Simulation summary

derived from G0W0 from r²SCAN gives Ga3K (I-4m2) a calculated mismatch between the G0W0 gap and 0.8 eV of 0.18 eV.
G0W0 from r²SCAN predicts that FeGa2O4 (I41/amd) (start: r²SCAN) has a splitting of the conduction edge between the spins by G0W0 from r2SCAN of 0.00 eV and a splitting of the valence edge between the spins by G0W0 from r2SCAN of 0.00 eV.
r²SCAN+rVV10 gives ZnLi2SiS4 (Pmn2_1) a density of 2.57 g/cm³ and a cohesive energy of 3.92 eV/atom.
r²SCAN+rVV10 gives Zn2(NH2)F3 (Pc) a static permittivity of 7.1.
r2SCAN gives IrRhB2 (P-6m2) a net moment of 0.00 μB/atom.
revPBE+D3(BJ) predicts that HgBeS2 (P-4m2) has a mean electron mass of 0.18 m_e.
PBEsol predicts that Zn2Cu3Ca (P6/mmm) has a net moment of 0.00 μB/atom.
r²SCAN+rVV10 gives KPCl6 (R-3) an energy of formation of -1.16 eV/atom.
r²SCAN+U gives TiFe11Ni12O32 (R3m) a volume of 10.3 Å³/atom.
PBEsol gives HfTaTi2N4 (I-4m2) a lowest optical phonon at the zone centre (negative if imaginary) of 146.4 cm⁻¹, a resistivity from phonons at 300 K (in the basal plane) of 24.48 μΩ cm, a resistivity from phonons at 300 K (along c) of 24.09 μΩ cm, an electron-phonon coupling constant λ of 1.208 and an electrons' mean free path at 300 K of 2.486 nm.
the study of a defect (r²SCAN, against HSE06's band edges) gives F on O's site in Rb2Si3B2O10 (I212121) a defect's formation energy in mid-gap, under the growth that favours it of 0.41 eV.
r2SCAN predicts that calcium lanthanum sulfide (I-42d) has a shear modulus of 35 GPa and a Young's modulus of 91 GPa. Experimentally, CaLa2S4 (phase not stated) has a Young's modulus of 96 GPa (described as glass-ceramic).